Simulation summary

Q: What does HSE06 give for Cs2Li2PbBr6 (space group C2/m)?
A: The calculated direct band gap is 4.67 eV, the calculated energy gap including spin-orbit interaction is 3.84 eV and the calculated lowest direct bandgap including spin-orbit interaction is 4.12 eV.

Q: What does r²SCAN+rVV10 give for the orthorhombic AlInN2(110) [wurtzite (10-10)]/tetragonal Bi2O2Te(112) interface?
A: The separation work is 1.50 J/m2, the shortest distance across the interface is 1.86 Å and the interfacial dipole energy is 0.16 eV.

Q: What does r²SCAN give for CsAuZnSe2 (space group No. 67) (sheared by +1.12% between the [001] and [100] axes)?
A: The lowest zone-centre optic mode frequency (negative when imaginary) is 40.86 1/cm, the average ε_∞ is 5.323 and the n_avg (long-wavelength limit, mean over directions) is 2.307.

Task: estimate the HSE06 result for AgSbO3 (silver antimonate) (space group No. 12).
Answer: calculated bandgap energy 1.91 eV
As measured, AgSbO3 (phase not stated) has a band gap of 2.4 eV.